First-principles data

r2SCAN+rVV10 run on CuAlSnSe₄ (I4̄), small hole polaron (remark: no self-trapped carrier was found) finished: trapping energy = 0.00 eV